Task: estimate the DFT (LDA) result for Ag₂Au₂SeTe (Cmm2).
Answer: formation energy from the elements 0.04 eV atom⁻¹